At the r2SCAN+rVV10 level, monoclinic ordered TlBr0.4Cl0.6 (space group C2/m, no. 12) shows a nearest neighbours (Tl–Cl) of 3.03 Å and a nearest neighbours (Tl–Br) of 3.30 Å.
According to DFT (r2SCAN), hexagonal U3Ru4Al12 (space group P63/mmc, no. 194) has a nearest neighbours (Ru–Al) of 2.36 Å and a nearest neighbours (U–Al) of 3.01 Å.
At the r2SCAN+rVV10 level, Na3PaGe2Te6 (space group C2/m) shows a nearest neighbours (Ge–Te) of 3.00 Å, a nearest neighbours (Pa–Te) of 3.00 Å and a nearest neighbours (Na–Te) of 3.20 Å.
At the DFT (r2SCAN) level, tetragonal ordered Mg0.2Zn0.8Au (space group P4/mmm, no. 123) shows a nearest neighbours (Au–Zn) of 2.72 Å and a nearest neighbours (Mg–Au) of 2.83 Å.
According to DFT (r2SCAN), orthorhombic MnCu4Au (space group Pmmm, no. 47) has a nearest neighbours (Cu–Cu) of 2.54 Å, a nearest neighbours (Mn–Cu) of 2.60 Å and a nearest neighbours (Cu–Au) of 2.68 Å.
According to DFT (r2SCAN), monoclinic TlAg5F6 (space group C2/m, no. 12) has a nearest neighbours (Ag–F) of 2.41 Å and a nearest neighbours (Tl–F) of 2.61 Å.
According to DFT (r2SCAN), SmCoC2 (space group Cc) has a nearest neighbours (C–C) of 1.38 Å, a nearest neighbours (Co–C) of 1.92 Å and a nearest neighbours (Sm–C) of 2.67 Å.
According to r2SCAN+rVV10, monoclinic Cs2Cd2Te2Se (space group C2/m, no. 12) has a nearest neighbours (Cd–Se) of 2.59 Å, a nearest neighbours (Cd–Te) of 2.87 Å and a nearest neighbours (Cs–Se) of 3.50 Å.
At the DFT (r2SCAN) level, ScIrTe (space group F-43m) shows a nearest neighbours (Ir–Te) of 2.73 Å and a nearest neighbours (Sc–Ir) of 2.73 Å.
According to r2SCAN+rVV10, hexagonal ordered In0.25Ga0.75Te (space group P63mc, no. 186) has a nearest neighbours (Ga–Ga) of 2.43 Å, a nearest neighbours (In–Ga) of 2.60 Å, a nearest neighbours (Ga–Te) of 2.68 Å and a nearest neighbours (In–Te) of 2.80 Å.
At the r2SCAN+U level, triclinic Ba3TiTa2O9 (space group P-1, no. 2) shows a nearest neighbours (Ta–O) of 1.94 Å, a nearest neighbours (Ti–O) of 2.12 Å and a nearest neighbours (Ba–O) of 2.88 Å.
At the DFT (r2SCAN) level, triclinic RbTcO3 (space group P-1, no. 2) shows a nearest neighbours (Tc–O) of 1.75 Å and a nearest neighbours (Rb–O) of 2.89 Å.